{"formula": "Sc2CoCuIn4 intermetallic", "sg": "Amm2", "xc": "r2SCAN", "electrons per atom (filled shells, Sc 3d)": 1.8, "band centre from the Fermi level (filled shells, Sc 3d) [eV]": -1.64, "electrons per atom (filled shells, Co 3d)": 8.0, "band centre from the Fermi level (filled shells, Co 3d) [eV]": -1.36, "electrons per atom (filled shells, Cu 3d)": 9.7, "band centre from the Fermi level (filled shells, Cu 3d) [eV]": -3.56}